First-principles data

ilmenite MgTiO3, Cl_O / r²SCAN with HSE06 band edges (remark: further charges may be stable) / spectral width of the emission at T = 300 K (h⁺ capture, initial q = 0): 0.67 eV
hexagonal Zr2Fe3Si (P63/mmc, #194) / r2SCAN / unscreened plasma frequency: 2.80 eV / √⟨v_F²⟩: 3.18 ×10⁵ m/s / resistivity–mean free path product (ρλ): 21.8 ×10⁻¹⁶ Ω m² / lowest Drude plasma frequency: 2.26 eV / plasma frequency along the direction where it is highest: 3.66 eV / product of resistivity and electron mean free path along the most favourable axis: 13.3 ×10⁻¹⁶ Ω m²
amorphous 62.2ZnO·26.7SiO2·6.7In2O3·4.4Ga2O3 / r²SCAN+rVV10 (remark: a learned potential made the glass) / density: 4.80 g cm⁻³
tetragonal Zr5Ru3 (P4/mmm, #123) / HSE06 / lowest zone-center optical phonon frequency (negative if imaginary): 65.60 cm⁻¹
monoclinic CuAg4Sn (C2/m, #12) / HSEsol / theoretical electronic band gap: 0.00 eV
hexagonal YPt2Al3 (P6/mmm, #191) / PET-OMAD-S (machine-learned potential) / stiffness matrix element C44: 69.68 GPa / Poisson's ratio (Hill): 0.271 / longitudinal wave speed c_L in a polycrystal: 4.919 km s⁻¹ / v_t (polycrystal): 2.755 km s⁻¹ / elastic Debye temperature θ_D: 353.7 K
CeMnFeB6 (Imm2) / r2SCAN / cell volume per atom: 9.2 Å³/atom
orthorhombic Li2O2 (Immm, #71), electron transport / r²SCAN with spin–orbit coupling / S at carrier concentration 1e+18 cm⁻³ and T = 900 K: -755 uV/K / S at carrier concentration 1e+19 cm⁻³ and T = 900 K: -557 uV/K / S at carrier concentration 1e+20 cm⁻³ and T = 900 K: -360 uV/K / S at carrier concentration 1e+21 cm⁻³ and T = 900 K: -172 uV/K
TiSe (P-6m2) / r2SCAN / elastic stiffness C11: 193 GPa / elastic stiffness C12: 71.3 GPa / elastic stiffness C13: 79.1 GPa / elastic stiffness C33: 284 GPa / elastic stiffness C44: 121 GPa
hexagonal Cr2GaC (P63/mmc, #194) / r²SCAN+D4 (remark: in its own antiferromagnetic order) / net magnetization: 0.00 Bohr magnetons per atom
La2Ni4AgP3 (P-4m2) / PBEsol+DMFT / long-time d-shell moment in the paramagnet (maximum over sites): 0.064 Bohr magnetons / max. d-shell μ_inst: 0.993 Bohr magnetons
La2LuSe3 (P-3m1) / r²SCAN+rVV10 / resistivity × MFP, worst axis: 15.1 ×10⁻¹⁶ Ω m²
orthorhombic Ti3W2O12 (Pbcn, #60) / r2SCAN / max. polar LO freq.: 1041 cm⁻¹
tetragonal Mg5Cu2As4 (P-4m2, #115) / r2SCAN / formation energy per atom: -0.53 eV/atom
orthorhombic Ba4InSbO8 (Cmmm, #65), at 300 K / r2SCAN / phonon thermal conductivity along the a axis: 3.7 W/mK / phonon thermal conductivity along b: 3.1 W/mK / κ_ph ∥ c: 3.6 W/mK
RuGe2 (C2/m) / r2SCAN / formation energy per atom: -0.23 eV/atom
tetragonal Ca4BiSbO (I4mm, #107) / r²SCAN and r²SCAN+rVV10 / static ε_r: 19.4
tetragonal Ta5Sb4 (I4/m, #87) / r2SCAN / elastic stiffness C11: 157 GPa / elastic stiffness C12: 115 GPa / elastic stiffness C13: 71.1 GPa / elastic stiffness C33: 175 GPa / elastic stiffness C44: 86.7 GPa / elastic stiffness C66: 84.2 GPa
orthorhombic Au4Sb (Imma, #74) / r2SCAN / bare intraband plasma frequency ħω_p: 5.35 eV / lowest bare plasma energy over all polarisations: 4.26 eV / energy of the lowest-lying plasmon: 11.52 eV / quasi-static Q_LSPR (−ε_1/ε_2) at 633 nm: 0.37 / percentage of solar radiation absorbed by an opaque slab: 31 % / daylight transmittance of a 10 nm film: 19 %
monoclinic MgSi16O32 (P2/m, #10) / r2SCAN / elastic stiffness C11: 24.5 GPa / elastic stiffness C12: -0.6 GPa / elastic stiffness C13: 24.7 GPa / elastic stiffness C22: 77.7 GPa / elastic stiffness C23: -1.2 GPa / elastic stiffness C33: 40.3 GPa
tetragonal CsSrAs (P4/nmm, #129) / rSCAN / theoretical electronic band gap: 1.39 eV
tetragonal Ga2Te2Se (I41md, #109) / r2SCAN / cell volume per atom: 34.9 Å³/atom
tetragonal Ru2Pt2NiAl5 (P4/mmm, #123) / MACE-MPA-0 (machine-learned potential) (remark: without LO-TO splitting) / highest-frequency Γ mode without LO–TO splitting: 353 cm⁻¹
tetragonal SrCaMo2O8 (I-4m2, #119), electron transport / r²SCAN with spin–orbit coupling / S at carrier concentration 1e+18 cm⁻³ and T = 600 K: -613 uV/K / S at carrier concentration 1e+19 cm⁻³ and T = 600 K: -416 uV/K / S at carrier concentration 1e+20 cm⁻³ and T = 600 K: -224 uV/K / S at carrier concentration 1e+21 cm⁻³ and T = 600 K: -74 uV/K
Tl2Cu2NiF6 (C2/m) / r²SCAN+U / ΔE to next VB (same spin): 0.00 eV
CaSnS2 (R-3m) / PET-OMat-S+D3(BJ) (machine-learned potential) / energy difference ΔE with respect to the P4/mmm ordered configuration: 34.76 meV per atom
monoclinic ZrVO4 (P21/c, #14) / r²SCAN+U shifted to the HSE06 gap / zero-frequency electronic refractive index: 2.34 / high-frequency dielectric constant ε_∞: 5.49 / index of refraction at 589 nm: 2.47 / optical anisotropy Δn in the long-wavelength limit: 0.079 / refractive-index anisotropy at 589 nm: 0.135 / direct absorption onset at α = 1 μm⁻¹: 2.54 eV
hexagonal ZnO (21-30) surface (P63mc, #186), terminated by ZnO over Zn2O2, from the bulk band edges / r2SCAN / valence band maximum below the vacuum level: 6.13 eV; vs lab value: ZnO (zincite, P63mc): surface ionisation energy = 7.8 eV (film, nanostructure, nanocrystalline coating, surface not cleaned in vacuum, XPS valence band edge)
rhombohedral NiTe (R-3m, #166) / rVV10 / lowest zone-center optical phonon frequency (negative if imaginary): 67.95 cm⁻¹
La5Ga4SnSb10 (P1) / r²SCAN+rVV10 / antimony 5s density of states at the Fermi energy per eV per antimony atom: 0.021 / antimony 5p density of states at the Fermi energy per eV per antimony atom: 0.16
tetragonal Cd5TeS4 (I-4m2, #119), Eu_Cd, site 2a at 0 0 0 / r²SCAN+rVV10 with HSE06 band edges / unpaired electron number in the q = +1 state: 6 / unpaired electron number in the q = 0 state: 7
triclinic IrNb9Se20 (P-1, #2) / r²SCAN+rVV10 / barrier height for layer gliding: 2.53 meV/Å^2 / energy barrier for interlayer sliding at the more resistant gap if two exist: 2.53 meV/Å^2